DFT results

crystal & symmetry & theory & total magnetic moment per atom [Bohr magnetons per atom] \\
\hline
Ta$_2$O$_3$BrCl$_3$ & Cm & r2SCAN+D4 & 0.00 \\